We ran r2SCAN+rVV10 on a Pd2Si(0001) [P-62m]/MgO2H2(0001) [P-3m1] stack (remark: this method failed a lab check: work of separation) and found that its separation work is 0.47 J m⁻².
We ran r2SCAN+U on Li3Cr3GeO8 (R-3m) and found that its average Bader charge of Li is 0.91 e, its average Bader charge of Cr is 1.83 e, its average Bader charge of Ge is 2.47 e and its average Bader charge of O is -1.34 e.
When FeNi3Al4 (P4/mmm) ((100) biaxial strain, ε = -2.4%) is calculated with PBEsol, the lowest optical-branch frequency at the BZ center (negative for an imaginary mode) is 127.2 cm^-1.
We ran HSE06 on K6TlF12 (R-3) and found that its maximum absolute local magnetic moment on F (atomic-sphere integration) is 0.48 Bohr magnetons.
When Ni2Mn3Ti(PO4)6 (P1) is calculated with r2SCAN+U, the bulk modulus is 142 GPa.
We ran r2SCAN on MgRh2Sb (P4/mmm) and found that its resistivity–mean free path product along the worst axis is 19.5 ×10⁻¹⁶ Ω m².
When Ag5Sb (C2/m) is calculated with r2SCAN, the formation enthalpy is 0.06 eV/atom.
When GdRuGe (Pnma) is calculated with r2SCAN, the number of electrons in occupied 5d states per Gd atom is 2.2, the Gd 5d-band center vs. EF (occupied states) is -2.36 eV, the number of electrons in occupied 4f states per Gd atom is 7.1, the Gd 4f-band center vs. EF (occupied states) is -4.86 eV, the number of electrons in occupied 4d states per Ru atom is 7.4 and the Ru 4d-band center vs. EF (occupied states) is -2.07 eV.
When VWAl (Cmcm) is calculated with r2SCAN, the formation enthalpy is -0.15 eV/atom.
When SiC(111)B [F-43m] contacted by NbSb2(001) [C2/m], fit 2 is calculated with r2SCAN+rVV10 with HSE06 band edges (remark: this method failed a lab check: a barrier's change between two metals on one substrate), the n-type barrier height is 0.586 eV and the p-type barrier height is 1.64 eV.
We ran r2SCAN on Zr2CS MAX phase (P63/mmc) and found that its color coordinate L* is 73, its a* is 1, its b* is 8 and its chroma in the CIE L*a*b* colour space is 8.
When Ta2MoGa (P4/mmm) is calculated with r2SCAN, the real part of the dielectric function at 633 nm is 7.2 and the imaginary relative permittivity (2nk) at 633 nm is 28.